Calculated properties

diffusion Monte Carlo on cohesion (with LDA's fixed nodes) predicts that Al2SeS2 [Cc] has a cohesive energy by diffusion Monte Carlo of 4.30 eV per atom.